melilite-type Ba2MgGe2O7, gap: HSE06, wavelength: 193, thickness: 500 by r2SCAN with independent particles and HSE06's gap, where absorption reaches 1 per μm (remark: by direct transitions alone, 0.19 eV above the indirect gap) → photon energy at which the absorption coefficient reaches 1 μm⁻¹ 5.71 eV